Calculated properties

compound	space group	system	method	remark	result
2H-moly disulfide	No. 194	arsenic at an interstitial site, defect formation energy minimized over growth conditions	r²SCAN+rVV10 with HSE06 band edges	-	defect formation energy at the valence band maximum (q = +1) 3.74 eV; defect formation energy at the valence band maximum (q = 0) 4.57 eV; defect formation energy at the valence band maximum (q = -1) 5.18 eV; defect formation energy at the valence band maximum (q = -2) 6.98 eV
tetragonal Ag1 Al1 Hg2 S4	No. 121	silicon substitutional on aluminum, defect formation energy minimized over growth conditions	r²SCAN with HSE06 band edges	-	defect formation energy at the valence band maximum (q = +1) -1.15 eV; defect formation energy at the valence band maximum (q = 0) 0.41 eV
cubic Bi1 Co1 Se1	No. 198	hydrogen at an interstitial site, defect formation energy minimized over growth conditions	r²SCAN with HSE06 band edges	-	defect formation energy at the valence band maximum (q = +1) 0.65 eV; defect formation energy at the valence band maximum (q = 0) 1.44 eV
Ag4HgGe2S7	Cc	Ag on Hg's site, in the growth that favours it most	r²SCAN with HSE06 band edges	-	defect formation energy at the valence band maximum (q = 0) 0.68 eV; defect formation energy at the valence band maximum (q = -1) 0.78 eV
C17H15N3O4S	P-1	H vacancy, site 2i at 0.18 0.68 0.92, in equilibrium with the phases into which the crystal would decompose	r²SCAN+rVV10 with HSE06 band edges	-	defect formation energy at the valence band maximum (q = +1) 1.05 eV; defect formation energy at the valence band maximum (q = 0) 1.22 eV
Cs2SO4	Pnma	K on Cs's site, site 4c at 0.01 0.25 0.2, in the growth that favours it most	r²SCAN with HSE06 band edges	-	defect formation energy at the valence band maximum (q = 0) 0.21 eV; defect formation energy at the valence band maximum (q = -1) 7.82 eV
monoclinic As2 Hf2 Ir1 Rh1	No. 6	selenium substitutional on arsenic, 1b (0.12 0.5 0.88), allowed μ_i giving the lowest defect E_form	r²SCAN with HSE06 band edges	-	defect formation energy at the valence band maximum (q = +1) 0.81 eV; defect formation energy at the valence band maximum (q = 0) 1.37 eV
monoclinic dysprosium sesquioxide	-	zirconium substitutional on dysprosium, 4i site, fractional coordinates 0.47, 0, 0.19, growth regime where this defect forms most readily	r²SCAN with HSE06 band edges	further charges may be stable	defect formation energy at the valence band maximum (q = +1) -4.12 eV
calcium monoaluminate-II	-	native aluminum interstitial, defect formation energy minimized over growth conditions	r²SCAN with HSE06 band edges	further charges may be stable	defect formation energy at the valence band maximum (q = +3) -10.41 eV; defect formation energy at the valence band maximum (q = +2) -5.62 eV; defect formation energy at the valence band maximum (q = +1) -1.10 eV
BaSrTiS4	P21/m	Ti vacancy, in the growth that favours it most	r²SCAN+rVV10 with HSE06 band edges	further charges may be stable	defect formation energy at the valence band maximum (q = +2) -1.44 eV; defect formation energy at the valence band maximum (q = +1) 0.16 eV; defect formation energy at the valence band maximum (q = 0) 1.68 eV; defect formation energy at the valence band maximum (q = -1) 3.85 eV; defect formation energy at the valence band maximum (q = -2) 5.05 eV
tetragonal B1 Cu1 O2	No. 122	magnesium substitutional on copper, defect formation energy minimized over growth conditions	r²SCAN with HSE06 band edges	-	defect formation energy at the valence band maximum (q = +1) -0.17 eV; defect formation energy at the valence band maximum (q = 0) 2.66 eV
orthorhombic Dy2 S4 Zn1	No. 62	fluorine substitutional on sulfur, growth environment most conducive to this defect, lattice site 4c (0.07, 0.25, 0.74)	r²SCAN with HSE06 band edges	-	defect formation energy at the valence band maximum (q = +1) -0.86 eV; defect formation energy at the valence band maximum (q = -1) 4.85 eV; defect formation energy at the valence band maximum (q = -2) 8.32 eV
rhombohedral Ca1 O6 Sc2 Ti1	No. 146	scandium-site vacancy, under growth conditions most conducive to the defect, on the 3a site at (0, 0, 0.72)	r²SCAN with HSE06 band edges	further charges may be stable	defect formation energy at the valence band maximum (q = +3) 1.81 eV; defect formation energy at the valence band maximum (q = +2) 2.27 eV; defect formation energy at the valence band maximum (q = +1) 3.22 eV; defect formation energy at the valence band maximum (q = 0) 4.36 eV; defect formation energy at the valence band maximum (q = -1) 5.96 eV; defect formation energy at the valence band maximum (q = -3) 9.08 eV
monoclinic O7 Pb1 Ti3	No. 11	native titanium interstitial, defect formation energy minimized over growth conditions	r²SCAN with HSE06 band edges	further charges may be stable	defect formation energy at the valence band maximum (q = +4) -6.90 eV; defect formation energy at the valence band maximum (q = +3) -4.05 eV
CuNb3O8	P21/c	O vacancy, site 4e at 0.15 0.07 0.45, in the growth that favours it most	r²SCAN with HSE06 band edges	further charges may be stable	defect formation energy at the valence band maximum (q = +2) 1.78 eV; defect formation energy at the valence band maximum (q = 0) 3.73 eV; defect formation energy at the valence band maximum (q = -2) 6.57 eV
rhombohedral Cd1 Ga4 P4 S1	No. 160	phosphorus-on-sulfur antisite defect, defect formation energy minimized over growth conditions	r²SCAN with HSE06 band edges	-	defect formation energy at the valence band maximum (q = +1) 1.65 eV; defect formation energy at the valence band maximum (q = 0) 1.31 eV; defect formation energy at the valence band maximum (q = -1) 1.37 eV
hexagonal Al1 In1 O3	No. 194	terbium substitutional on indium, defect formation energy minimized over growth conditions	r²SCAN with HSE06 band edges	-	defect formation energy at the valence band maximum (q = 0) 0.90 eV
rhombohedral In3 Sc3 Se8 Zr1	No. 166	aluminum substitutional on zirconium, defect formation energy minimized over growth conditions	r²SCAN+rVV10 with HSE06 band edges	-	defect formation energy at the valence band maximum (q = 0) 0.62 eV; defect formation energy at the valence band maximum (q = -1) 0.62 eV
rhombohedral Ac1 F6 Sc1	No. 148	fluorine-site vacancy, defect formation energy minimized over growth conditions	r²SCAN with HSE06 band edges	-	defect formation energy at the valence band maximum (q = +1) -6.24 eV; defect formation energy at the valence band maximum (q = 0) 1.03 eV; defect formation energy at the valence band maximum (q = -1) 9.27 eV
Bi2GeO5	Cmc21	N on O's site, site 4a at 0 0.42 0.77, in the growth that favours it most	r²SCAN with HSE06 band edges	-	defect formation energy at the valence band maximum (q = +1) 2.42 eV; defect formation energy at the valence band maximum (q = 0) 3.11 eV; defect formation energy at the valence band maximum (q = -1) 4.41 eV
KBiS2	R-3m	N on S's site, in the growth that favours it most	r²SCAN+rVV10 with HSE06 band edges	further charges may be stable	defect formation energy at the valence band maximum (q = +3) 1.31 eV; defect formation energy at the valence band maximum (q = +2) 2.08 eV; defect formation energy at the valence band maximum (q = +1) 3.34 eV; defect formation energy at the valence band maximum (q = -1) 4.27 eV
scheelite-type lutetium vanadate	No. 88	fluorine substitutional on oxygen, defect formation energy minimized over growth conditions	r²SCAN with HSE06 band edges	-	defect formation energy at the valence band maximum (q = +1) -2.19 eV; defect formation energy at the valence band maximum (q = 0) 0.59 eV
tetragonal Ag1 In5 Se8	No. 111	native selenium interstitial, defect formation energy minimized over growth conditions	r²SCAN+rVV10 with HSE06 band edges	further charges may be stable	defect formation energy at the valence band maximum (q = +2) 0.65 eV; defect formation energy at the valence band maximum (q = 0) 1.32 eV
orthorhombic Ga1 La1 O1 S2	No. 57	zirconium substitutional on lanthanum, defect formation energy minimized over growth conditions	r²SCAN with HSE06 band edges	-	defect formation energy at the valence band maximum (q = +1) 1.63 eV; defect formation energy at the valence band maximum (q = 0) 3.57 eV; defect formation energy at the valence band maximum (q = -1) 5.98 eV